## PdNi4 (110) surface (No. 87), 8.0-Å-thick slab
EAM (force field) results
surface energy: 2.03 J/m2

## K2NbH6 (No. 189)
r2SCAN results
energy above hull: 55 meV/atom
cohesive energy: 2.69 eV/atom
density: 2.70 g/cm³

## CaCo2F6 (P-31m)
Boltzmann equation in r²SCAN+U results
remark: without scattering by spins
ratio of the lattice thermal conductivity in r2SCAN+U at 300 K in the best direction to that in the worst: 1.39
lattice thermal conductivity in r2SCAN+U at 300 K in the worst direction: 4.79 W/(m K)
mean lattice thermal conductivity at 300 K by the Boltzmann equation in r2SCAN+U: 6.02 W/(m K)

## Ca3Ga2Ge2 (No. 71)
r2SCAN results
reflectance (450 nm): 47 %
reflectance (550 nm): 44 %
reflectance (633 nm): 41 %
reflectance (650 nm): 40 %

## C10H12AgAsF6N4 (C2/c)
r²SCAN+rVV10 results
formation energy: -0.59 eV/atom

## SrYCuTe3 (No. 63), negative charge carriers (e⁻)
HSE06+SOC results
Seebeck coefficient at 300 K (doping 1e+18 per cm³): -420 μV/K
Seebeck coefficient at 300 K (doping 1e+19 per cm³): -228 μV/K
Seebeck coefficient at 300 K (doping 1e+20 per cm³): -76 μV/K

## CuAuSn (110) surface (No. 139), terminated by a half-occupied layer of Cu, with AuSn beneath
r2SCAN results
tensile surface stress averaged over directions: 0.7 N/m

## Cs2SrSn2S4 (No. 12)
PBEsol results
volume: 31.1 Å³/atom